Calculated properties

formula	space group	method	result
ilmenite-type LiNbO3	#148	r2SCAN+D3(BJ)-ATM	cell volume (hexagonal axes) 329.9 Å³; number of formula units Z 6
Hf2ReS3Te3	#156	rVV10	cell volume 229.6 Å³; number of formula units Z 1
CV2	#164	SCAN	cell volume (Z = 1) 32.11 Å³
h-W2N3	-	r2SCAN+rVV10	cell volume (Z = 2) 111.3 Å³
Hf2WC2N	#44	PET-MAD-S 1.6 (machine-learned potential)	cell volume (12 atoms) 138.2 Å³
PtSnS	#198	r²SCAN	cell volume 234.1 Å³; number of formula units Z 4
KGaH2	#63	PET-OMAD-S (machine-learned potential)	cell volume (Z = 4) 282.7 Å³
LaNiP	#109	HSE	cell volume (Z = 4) 227.1 Å³
Ba3Sc2Cu2O5Te2	I4/mmm	HSE	cell volume 522.1 Å³; number of atoms in the cell 28
LiGe(CN2)N	P3m1	r²SCAN	cell volume 65.34 Å³; number of atoms in the cell 6; volume per atom 10.89 Å³
Cu3CdZn2Te6	P3m1	r2SCAN+D4	cell volume (12 atoms) 327.4 Å³
Ta4RePt2	#139	GGA-PBEsol	cell volume (Z = 2) 230.9 Å³; volume per atom 16.49 Å³
Y3MnAl3Ge2	#189	MS2	cell volume (Z = 1) 174.8 Å³; volume per atom 19.42 Å³
Co2GaGe	Fm-3m	optB88-vdW	cell volume (16 atoms) 194.7 Å³
LaPd2ZnAl	#129	r²SCAN	cell volume 195.8 Å³; number of formula units Z 2
InSbSe3	R3m	PET-OMAD-S (machine-learned potential)	cell volume (hexagonal axes, Z = 3) 364.8 Å³; volume per atom 24.32 Å³
Li4Sc3GaS8	#166	r²SCAN	cell volume (hexagonal axes, 48 atoms) 844.8 Å³; volume per atom 17.60 Å³
K2Ti4O9	C2/m	GGA-PBEsol	cell volume 791.1 Å³; number of formula units Z 4
LaCuSe2	#14	r²SCAN	cell volume (16 atoms) 373.9 Å³
B1-MoN	Fm-3m	optB88-vdW	cell volume (Z = 4) 83.07 Å³
CaCu4As2	#166	rev-vdW-DF2	cell volume (hexagonal axes, Z = 3) 334.1 Å³
Ce2MnSe4	#4	r²SCAN	cell volume (Z = 2) 377.2 Å³
Nb4CoSi	#124	GGA-PBEsol	cell volume (12 atoms) 187.2 Å³
BeZnSe2	Cm	PET-OMat-S (machine-learned potential)	cell volume (16 atoms) 324.8 Å³